DFT results

amorphous Zr0.68Nb0.22B0.1 by r2SCAN (remark: a learned potential made the glass) → Kubo–Greenwood electrical resistivity at 300 K 148 micro-ohm cm
amorphous Zr0.66Ni0.34 by r2SCAN (remark: a learned potential made the glass) → Kubo–Greenwood electrical resistivity at 300 K 161 micro-ohm cm